- BaAuAl₂ (R3̄m): r2SCAN spectral width of the hyperbolic regime 0.00 eV, average interband ε₂ between 800 and 2500 nm 19
- Pt₆CdSn (P4/mmm): r2SCAN spectral width of the hyperbolic regime 0.00 eV, average interband ε₂ between 800 and 2500 nm 34
- Mg₂Pd₂AgZn₅ (P4/mbm): r2SCAN spectral width of the hyperbolic regime 0.00 eV, average interband ε₂ between 800 and 2500 nm 61
- CaIrPtGa₂ (P4/nmm): r2SCAN spectral width of the hyperbolic regime 0.00 eV, average interband ε₂ between 800 and 2500 nm 50